DFT results

Y4Bi3Sb in No. 65 by OFR2 => unit cell volume 481.6 Å³, number of atoms in the cell 16, volume per atom 30.10 Å³
TiCo3Al2 in Cmmm by DFT (PBEsol) => unit cell volume 281.9 Å³, number of formula units Z 4
BaTaMoP2 in I-4m2 by DFT (r2SCAN) => unit cell volume 214.7 Å³, number of atoms in the cell 10
HgZnO2 in R-3m by r2SCANh => unit cell volume (hexagonal axes) 160.6 Å³, number of formula units Z 3, volume per atom 13.38 Å³
Nb4W2RhCu in R-3m by SevenNet-0 (machine-learned potential) => unit cell volume (hexagonal axes) 394.6 Å³, number of formula units Z 3
Sc2SeS in R3m by optPBE-vdW => unit cell volume (hexagonal axes) 232.3 Å³, number of atoms in the cell 12
ordered Mg0.5Cd0.5Te in No. 123 by DFT (PBEsol) => unit cell volume (4 atoms) 106.1 Å³
chalcopyrite CdSiAs2 in I-42d by PBE+D3(BJ) => unit cell volume 384.6 Å³, number of formula units Z 4
C8H7NO2 in No. 4 by rVV10 => unit cell volume 342.0 Å³, number of formula units Z 2
LaCdZnAl2 in I-4m2 by r2SCAN+D4 => unit cell volume (10 atoms) 213.8 Å³, volume per atom 21.38 Å³
Sc5Hf5Ge6 in No. 38 by r2SCAN+rVV10 => unit cell volume 608.3 Å³, number of atoms in the cell 32
HfWTc2 in Fm-3m by DFT (r2SCAN) => unit cell volume 255.5 Å³, number of atoms in the cell 16
NaAgMnI4 in No. 82 by r2SCAN+rVV10 => unit cell volume (Z = 2) 532.8 Å³
ZnO (zinc oxide) in No. 216 by PBEsol+D3 => unit cell volume 93.26 Å³, number of formula units Z 4
Sc2CSe in No. 160 by hybrid DFT (HSE06) => unit cell volume (hexagonal axes) 255.0 Å³, number of formula units Z 3, volume per atom 21.25 Å³
KNdSe2 in No. 166 by PET-OMat-S (machine-learned potential) => unit cell volume (hexagonal axes) 379.4 Å³, number of formula units Z 3